Calculated properties

formula	symmetry	functional	result
Pd5Au4Bi	P4/mmm	r2SCAN	N(EF) with SOC 0.34 per eV per atom
NiAlIrO6	P-31c	r2SCAN+U	N(EF) with SOC 0.36 per eV per atom
hafnium manganese germanide (HfMnGe)	Pnma, no. 62	r2SCAN	N(EF) with SOC 0.26 per eV per atom
Ba2In3Sn intermetallic	Pmm2, no. 25	r2SCAN	N(EF) with SOC 0.39 per eV per atom
Cd2SnSiAs4	I-42m, no. 121	r2SCAN+rVV10	N(EF) with SOC 0.007 per eV per atom
Ca2Mg5Au3 intermetallic	Cmc21, no. 36	r2SCAN	N(EF) with SOC 0.45 per eV per atom
La6NiSn2	Fm-3m	r2SCAN	N(EF) with SOC 0.87 per eV per atom
uranium cobalt boride (U2Co21B6)	Fm-3m, no. 225	r2SCAN	N(EF) with SOC 0.86 per eV per atom
TlAgZrTeSeS	P21/m, no. 11	r2SCAN+rVV10	N(EF) with SOC 0.04 per eV per atom
Sn3AsS2	I4/mmm	r2SCAN	N(EF) with SOC 0.18 per eV per atom
Cr2Ni5Ir intermetallic	Pbam, no. 55	r2SCAN	N(EF) with SOC 0.95 per eV per atom; cohesive energy including spin-orbit coupling 4.56 eV per atom
Sc4HfZn5	P4/mmm	r2SCAN	N(EF) with SOC 0.72 per eV per atom; cohesive energy including spin-orbit coupling 3.31 eV per atom
Y4CoBi intermetallic	P21/c, no. 14	r2SCAN	N(EF) with SOC 0.41 per eV per atom
HfRuIrZn	F-43m	r2SCAN	N(EF) with SOC 0.71 per eV per atom; cohesive energy including spin-orbit coupling 5.61 eV per atom
Ca8Pd5Pt	I-4	r2SCAN	N(EF) with SOC 0.32 per eV per atom
ruthenium iridium telluride (RuIrTe4)	P2/m, no. 10	r2SCAN	N(EF) with SOC 0.67 per eV per atom
lanthanum actinium iodide (LaAcI4)	P2/m, no. 10	r2SCAN+rVV10	N(EF) with SOC 0.71 per eV per atom
barium rhodium iridium oxide (Ba2RhIr3O12)	C2, no. 5	r2SCAN	N(EF) with SOC 0.43 per eV per atom
HfCoSn intermetallic	P-62m, no. 189	r2SCAN	N(EF) with SOC 0.21 per eV per atom
FePd3Pt4 intermetallic	I4/mmm, no. 139	r2SCAN	N(EF) with SOC 0.75 per eV per atom
MoFePt6 intermetallic	P4/mmm, no. 123	r2SCAN	N(EF) with SOC 0.80 per eV per atom
calcium gold nitride (Ca8Au2N3)	C2/m, no. 12	r2SCAN	N(EF) with SOC 0.31 per eV per atom
Bi2Ge3Se6	R3m, no. 160	r2SCAN+rVV10	N(EF) with SOC 0.19 per eV per atom
rhodium platinum germanide (Rh3PtGe4)	Pm, no. 6	r2SCAN	N(EF) with SOC 0.27 per eV per atom